Calculated properties

Calculations on tetragonal Ti3GeO8 in No. 115 with HSE06+D3 yield a unit cell volume (Z = 1) of 131.0 Å³ and a volume per atom of 10.92 Å³.

Calculations on triclinic ZrWO4 in No. 2 with r2SCAN meta-GGA yield a cell volume V of 139.7 Å³, a number of formula units Z of 2 and a volume per atom of 11.64 Å³.